DFT results

K₂Na₄Be₂O₅ [P4₂/mnm, No. 136]
functional: r²SCAN
highest phonon frequency: 1012 cm-1
highest longitudinal phonon frequency at gamma: 1012 cm-1
mean phonon frequency: 344 cm-1
Debye temperature of the mean phonon frequency: 659 K
widest phonon gap: 189 cm-1
zero point energy: 63.9 meV/atom

MgV₄O₁₀ [P1̄, No. 2]
functional: r²SCAN+U
highest phonon frequency: 977 cm-1
highest longitudinal phonon frequency at gamma: 977 cm-1
mean phonon frequency: 416 cm-1
Debye temperature of the mean phonon frequency: 798 K
widest phonon gap: 139 cm-1
zero point energy: 77.4 meV/atom